Calculated properties

We ran r2SCAN meta-GGA on antiperovskite Mn3AgN in Pm-3m and found that its energy above hull is 0.0 meV/atom, its cohesive energy is 3.79 eV/atom, its states at Fermi level is 0.25 per eV per atom, its unenhanced Sommerfeld coefficient is 2.95 mJ/(mol K²) and its density is 7.31 g/cm³.
When Au1 Co1 Rh2 Sc4 in No. 166 is calculated with r2SCAN meta-GGA, the energy above hull is 56 meV/atom, the cohesive energy is 5.18 eV/atom, the states at Fermi level is 0.55 per eV per atom, the unenhanced Sommerfeld coefficient is 10.40 mJ/(mol K²), the density is 7.77 g/cm³ and the formation energy with spin-orbit coupling is -0.793 eV/atom.
When Pd1 Rh1 Ti4 in No. 123 is calculated with r2SCAN meta-GGA, the energy above hull is 6 meV/atom, the cohesive energy is 5.27 eV/atom, the states at Fermi level is 0.60 per eV per atom, the unenhanced Sommerfeld coefficient is 8.52 mJ/(mol K²) and the density is 7.13 g/cm³.
We ran r2SCAN meta-GGA on Au1 V1 Zr2 in No. 123 and found that its energy above hull is 41 meV/atom, its cohesive energy is 5.17 eV/atom, its states at Fermi level is 0.77 per eV per atom, its unenhanced Sommerfeld coefficient is 7.28 mJ/(mol K²), its density is 9.22 g/cm³ and its formation energy with spin-orbit coupling is -0.319 eV/atom.
When Co2 Nd1 Si2 in No. 139 is calculated with r2SCAN meta-GGA, the energy above hull is 5 meV/atom, the states at Fermi level is 0.47 per eV per atom, the unenhanced Sommerfeld coefficient is 5.50 mJ/(mol K²) and the density is 6.91 g/cm³.
When MoRhPt2 in Pmm2 is calculated with r2SCAN meta-GGA, the energy above hull is 59 meV/atom, the cohesive energy is 5.86 eV/atom, the states at Fermi level is 0.70 per eV per atom, the unenhanced Sommerfeld coefficient is 6.60 mJ/(mol K²), the density is 16.49 g/cm³ and the formation energy with spin-orbit coupling is -0.247 eV/atom.
We ran r2SCAN meta-GGA on Au2 Ga2 Ni3 in No. 166 and found that its energy above hull is 81 meV/atom, its cohesive energy is 3.97 eV/atom, its states at Fermi level is 0.54 per eV per atom, its unenhanced Sommerfeld coefficient is 8.89 mJ/(mol K²), its density is 12.1 g/cm³ and its formation energy with spin-orbit coupling is -0.194 eV/atom.
We ran r2SCAN meta-GGA on Al1 Ca1 Ga1 Zn2 in No. 44 and found that its energy above hull is 5 meV/atom, its cohesive energy is 2.67 eV/atom, its states at Fermi level is 0.35 per eV per atom, its unenhanced Sommerfeld coefficient is 4.15 mJ/(mol K²) and its density is 4.71 g/cm³.
We ran r2SCAN meta-GGA on La6 Pd13 Zn4 in No. 229 and found that its energy above hull is 0.0 meV/atom, its cohesive energy is 4.42 eV/atom, its states at Fermi level is 0.39 per eV per atom, its unenhanced Sommerfeld coefficient is 20.9 mJ/(mol K²) and its density is 8.98 g/cm³.
We ran r2SCAN+rVV10 on PdPt3Se8 in R-3m and found that its energy above hull is 18 meV/atom, its cohesive energy is 4.10 eV/atom, its states at Fermi level is 0.06 per eV per atom, its unenhanced Sommerfeld coefficient is 1.8 mJ/(mol K²), its density is 8.12 g/cm³ and its formation energy with spin-orbit coupling is -0.389 eV/atom.
We ran r2SCAN+rVV10 on Bi2 In3 Mg1 in No. 141 and found that its energy above hull is 69 meV/atom, its cohesive energy is 2.51 eV/atom, its states at Fermi level is 0.41 per eV per atom, its unenhanced Sommerfeld coefficient is 5.82 mJ/(mol K²), its density is 7.75 g/cm³ and its formation energy with spin-orbit coupling is -0.019 eV/atom.
We ran r2SCAN meta-GGA on Fe1 Ni4 in No. 71 and found that its energy above hull is 52 meV/atom, its cohesive energy is 4.71 eV/atom, its states at Fermi level is 0.93 per eV per atom, its unenhanced Sommerfeld coefficient is 11.00 mJ/(mol K²) and its density is 8.97 g/cm³. When Fe0.2Ni0.8 (alloy, fcc, Fm-3m) is measured, the density is 8.65 g/cm³ (298 K).